Computed values

## InGaAl3P5 in R3m
DFT-PBEsol results
hole mass (harmonic mean over directions): 0.327 m_e

## Hf2ZrNbN in P4/mmm, #123
DFT-r2SCAN results
electrons per atom (filled shells, Hf 5d): 2.8
band centre from the Fermi level (filled shells, Hf 5d): -2.07 eV
electrons per atom (filled shells, Zr 4d): 2.9
band centre from the Fermi level (filled shells, Zr 4d): -1.92 eV
electrons per atom (filled shells, Nb 4d): 4.3
band centre from the Fermi level (filled shells, Nb 4d): -1.29 eV